At the HSE06 hybrid DFT level, K2NaLuP2 (space group Ibam) shows a calculated E_g^dir of 2.42 eV and a calculated band-gap energy (incl. SOC) of 2.20 eV.
According to r2SCAN meta-GGA, Zr5Nb (space group Cmmm) has a bulk modulus B_0 of 94 GPa.
At the r2SCAN+rVV10 level, KSe2Br4 (space group P1) shows a conduction-band effective mass at 12° to the b direction of 1.2 m_e, an effective mass of electrons at an angle of 15° to [10−1] of 4.9 m_e and an effective electron mass at 19° to the a* axis of 11 m_e.
At the r2SCAN meta-GGA level, Bi2YO4Cl (space group P4/mmm, tetragonal) shows a ΔE_f of -2.23 eV per atom.
At the r2SCAN meta-GGA level, Mg2YP2 (space group P-3m1, trigonal) shows a number of 4d electrons per yttrium atom in filled states of 2.3, a number of 3p electrons per phosphorus atom in filled states of 4.6 and a DOS-weighted average of E − E_F over occupied P 3p states of -4.17 eV.
According to r2SCAN meta-GGA, SrSbS3 (space group Pnma, orthorhombic) has an average imaginary part of the interband relative permittivity (800–2500 nm) of 7.4.
According to r2SCAN meta-GGA, Au3Cr (space group I4/mmm, tetragonal) has a bulk modulus B_0 of 142 GPa.
At the r2SCAN+rVV10 level, the (001) surface of AgC2S2O6F6 (space group P-1) (ending in 2 F over F) shows an Ag magnetic moment (topmost sites, within atomic spheres) of 0.48 Bohr magnetons.